Simulation summary

We ran PBEsol on GaBAsSb [R3m] (+0.8% biaxial strain in the (0001) plane) and found that its polycrystalline transverse sound velocity is 3.194 km s⁻¹ and its elastic-constant Debye temperature TD is 383.7 K.